DFT (r2SCAN) predicts that Hf4AuC2Sb (space group P-6m2) has a product of resistivity and electron mean free path along the least favourable axis of 17.2 ×10⁻¹⁶ Ω m².